First-principles data

r2SCAN meta-GGA run on Hf2Co2In (space group Immm) finished: D(EF) with spin-orbit interaction = 0.55 per eV per atom
r2SCAN meta-GGA run on monoclinic Sr6Pd2PtN (space group P21/c) finished: D(EF) with spin-orbit interaction = 0.61 per eV per atom
r2SCAN meta-GGA run on orthorhombic Ag5PTe2S4 (space group Amm2) finished: D(EF) with spin-orbit interaction = 0.05 per eV per atom
r2SCAN meta-GGA run on tetragonal BaIr2GeB (space group I4mm) finished: D(EF) with spin-orbit interaction = 0.55 per eV per atom
r2SCAN meta-GGA run on SrRu2Sb2 (space group I4/mmm) finished: D(EF) with spin-orbit interaction = 0.31 per eV per atom
r²SCAN+rVV10 run on monoclinic Nb2PdTe5 (space group C2/m) finished: D(EF) with spin-orbit interaction = 0.35 per eV per atom
r2SCAN meta-GGA run on tetragonal Mn3Pt12Au (space group P4/mmm) finished: D(EF) with spin-orbit interaction = 0.79 per eV per atom
r2SCAN meta-GGA run on rhombohedral SrAu4ZnAl2 (space group R-3m) finished: D(EF) with spin-orbit interaction = 0.34 per eV per atom
r2SCAN meta-GGA run on orthorhombic Pd14PtAl (space group Amm2) finished: D(EF) with spin-orbit interaction = 1.33 per eV per atom
r2SCAN meta-GGA run on hexagonal HfNiGa (space group P-62m) finished: D(EF) with spin-orbit interaction = 0.26 per eV per atom
r²SCAN+rVV10 run on monoclinic Cu2HgSnTe3Se (space group Cm) finished: D(EF) with spin-orbit interaction = 0.02 per eV per atom
r²SCAN+rVV10 run on Na2Cu2UTe4 (space group C2/m) finished: D(EF) with spin-orbit interaction = 0.29 per eV per atom
r²SCAN+rVV10 run on Th4Sb2AsP (space group P2/m) finished: D(EF) with spin-orbit interaction = 0.40 per eV per atom
r2SCAN meta-GGA run on tetragonal ZrRhAu (space group I4mm) finished: D(EF) with spin-orbit interaction = 0.65 per eV per atom
r2SCAN meta-GGA run on cubic RhPt3 (space group Pm-3m) finished: D(EF) with spin-orbit interaction = 1.45 per eV per atom, atomisation energy per atom including spin-orbit effects = 5.20 eV/atom
r2SCAN meta-GGA run on cubic Hf2Co6B (space group Fm-3m) finished: D(EF) with spin-orbit interaction = 0.31 per eV per atom, atomisation energy per atom including spin-orbit effects = 5.41 eV/atom